| Crystal | Symmetry | Theory | Unit cell volume (Z = 2) [Å³] |
|---|---|---|---|
| NpON | P4/nmm, No. 129 | r²SCAN | 75.42 |